| Formula | Space group | Method | Result |
|---|---|---|---|
| BaAg7Zn5 | Imm2 | r2SCAN | volume of the conventional unit cell 472.7 Å³; number of atoms in the cell 26 |
| Nb2Mo2O11 | C2 | r2SCAN+rVV10 | cell volume 420.0 Å³; number of atoms in the cell 30 |
| Cu$_2$CdSiTe$_2$Se$_2$ | Fmm2, orthorhombic | r2SCAN+rVV10 | unit cell volume 792.0 Å³; number of formula units Z 4; volume per atom 24.75 Å³ |
| Ca$_2$Fe$_2$O$_5$ | Pmmm, orthorhombic | r2SCAN+U | unit cell volume 108.7 Å³; number of atoms in the cell 9; volume per atom 12.08 Å³ |
| CsMgF$_3$ | R$\bar{3}$m, rhombohedral | r2SCAN+rVV10 | unit-cell volume (hexagonal axes) 504.3 Å³; number of formula units Z 6 |
| MgBeSi$_3$C$_4$ | P3m1, trigonal | PBE | cell volume 89.73 Å³; number of atoms in the cell 9 |
| LiSrCuF6 | P312 | PBEsol | cell volume (9 atoms) 118.0 Å³; volume per atom 13.11 Å³ |
| CuZrGe | I4/mmm, tetragonal | r2SCAN | conventional cell volume 195.9 Å³; number of formula units Z 4; volume per atom 16.32 Å³ |
| ZrTiSi$_2$ | Pmn2$_1$, orthorhombic | PET-OMat-S (machine-learned potential) | unit cell volume 131.0 Å³; number of formula units Z 2 |
| defect stannite ZnGa$_2$Se$_4$ | - | PET-MAD-S 1.6 (machine-learned potential) | cell volume V 337.4 Å³; number of atoms in the cell 14 |
| MgIn | I41/a | r2SCAN | cell volume V 764.8 Å³; number of formula units Z 16; volume per atom 23.90 Å³ |
| Tl$_4$SnSe$_3$ | I4/mcm, tetragonal | r2SCAN+rVV10 | cell volume V (32 atoms) 889.0 Å³ |
| Nb$_2$MoRu | Fm$\bar{3}$m, cubic | r2SCAN | unit cell volume 258.9 Å³; number of formula units Z 4 |
| Rb$_2$PuCl$_5$ | Pnma, orthorhombic | r2SCAN+rVV10 | conventional cell volume 926.7 Å³; number of atoms in the cell 32 |
| Li$_4$CuBr$_5$ | R3m, rhombohedral | r2SCAN | volume of the unit cell (hexagonal axes, Z = 3) 730.9 Å³ |
| BaMn$_2$VO$_4$(AsO$_4$) | R3, rhombohedral | r2SCAN+U | conventional cell volume (hexagonal axes) 524.2 Å³; number of formula units Z 3; volume per atom 13.44 Å³ |